Simulation summary

* alpha-Ca(BH4)2 [Fddd]: r2SCAN shifted to the HSE06 gap onset of direct absorption at 1 per μm 6.86 eV, calculated onset above band gap 0.57 eV, onset of direct absorption at 10 per μm 7.21 eV, direct absorption at 589 nm 0.00 per μm, efficiency of an ideal solar cell 0.5 μm thick by direct absorption 0.0 %
* CaFe2Si4O12 [C2]: r2SCAN+U shifted to the HSE06 gap onset of direct absorption at 1 per μm 4.18 eV, calculated onset above band gap 0.09 eV, onset of direct absorption at 10 per μm 4.60 eV, direct absorption at 589 nm 0.00 per μm, efficiency of an ideal solar cell 0.5 μm thick by direct absorption 0.0 %
* Na3Cd2Cl7 [Cmc21]: r2SCAN shifted to the HSE06 gap onset of direct absorption at 1 per μm 4.83 eV, calculated onset above band gap 0.27 eV, onset of direct absorption at 10 per μm 5.38 eV, direct absorption at 589 nm 0.00 per μm, efficiency of an ideal solar cell 0.5 μm thick by direct absorption 0.0 %
* BaAg2SnF8 [P2/m]: r2SCAN shifted to the HSE06 gap onset of direct absorption at 1 per μm 4.45 eV, calculated onset above band gap 1.01 eV, onset of direct absorption at 10 per μm 7.35 eV, direct absorption at 589 nm 0.00 per μm, efficiency of an ideal solar cell 0.5 μm thick by direct absorption 0.1 %
* ordered Cs0.5Rb0.5Br [P4/mmm]: r2SCAN+rVV10 shifted to the HSE06 gap onset of direct absorption at 1 per μm 5.46 eV, calculated onset above band gap 0.03 eV, onset of direct absorption at 10 per μm 6.26 eV, direct absorption at 589 nm 0.00 per μm, efficiency of an ideal solar cell 0.5 μm thick by direct absorption 0.0 %
* tetragonal garnet CaGeO3: r2SCAN shifted to the HSE06 gap onset of direct absorption at 1 per μm 4.90 eV, calculated onset above band gap 0.32 eV, onset of direct absorption at 10 per μm 5.86 eV, direct absorption at 589 nm 0.00 per μm, efficiency of an ideal solar cell 0.5 μm thick by direct absorption 0.0 %
* FrCuInF6 [Imma]: r2SCAN shifted to the HSE06 gap onset of direct absorption at 1 per μm 4.61 eV, calculated onset above band gap 0.16 eV, onset of direct absorption at 10 per μm 6.13 eV, direct absorption at 589 nm 0.00 per μm, efficiency of an ideal solar cell 0.5 μm thick by direct absorption 0.0 %
* C11H9N3 [P-1]: r2SCAN+rVV10 shifted to the HSE06 gap onset of direct absorption at 1 per μm 3.53 eV, calculated onset above band gap 0.05 eV, onset of direct absorption at 10 per μm 3.56 eV, direct absorption at 589 nm 0.00 per μm, efficiency of an ideal solar cell 0.5 μm thick by direct absorption 1.1 %
* ZnFe3(P2O7)2 [P21/c]: r2SCAN+U shifted to the HSE06 gap onset of direct absorption at 1 per μm 4.68 eV, calculated onset above band gap 1.46 eV, onset of direct absorption at 10 per μm 6.31 eV, direct absorption at 589 nm 0.00 per μm, efficiency of an ideal solar cell 0.5 μm thick by direct absorption 0.0 %
* BiCdO2I [P21/m]: r2SCAN shifted to the HSE06 gap + SOC onset of direct absorption at 1 per μm 3.06 eV, calculated onset above band gap 0.19 eV, onset of direct absorption at 10 per μm 3.46 eV, direct absorption at 589 nm 0.00 per μm, efficiency of an ideal solar cell 0.5 μm thick by direct absorption 3.5 %
* MnP3O9 [Cc]: r2SCAN+U shifted to the HSE06 gap onset of direct absorption at 1 per μm 3.32 eV, calculated onset above band gap 0.09 eV, onset of direct absorption at 10 per μm 4.29 eV, direct absorption at 589 nm 0.00 per μm, efficiency of an ideal solar cell 0.5 μm thick by direct absorption 1.3 %
* TlGdSiSe4 [P21]: r2SCAN+rVV10 shifted to the HSE06 gap onset of direct absorption at 1 per μm 2.93 eV, calculated onset above band gap 0.16 eV, onset of direct absorption at 10 per μm 3.41 eV, direct absorption at 589 nm 0.00 per μm, efficiency of an ideal solar cell 0.5 μm thick by direct absorption 5.3 %